Computed values

cesium palladium sulfide (Cs<sub>2</sub>PdS<sub>2</sub>) (space group Cmc2<sub>1</sub>) was studied in PBEsol, where its average volume per atom equals 29.0 A^3/atom.
Within r2SCAN, copper tin phosphide (Cu<sub>4</sub>SnP<sub>10</sub>) (space group R3m) is found to have an average volume per atom of 18.1 A^3/atom.